Computed values

* anti-K2NiF4-type Ca₄Bi₂O, missing Ca atom: a hydrogen-like model (on r2SCAN+rVV10's band mass) (remark: a hydrogen-like estimate) defect acceptor level above the VBM (DD-RSH-CAM) 0.01 eV, deepest defect level from the nearest band edge (DD-RSH-CAM) 0.03 eV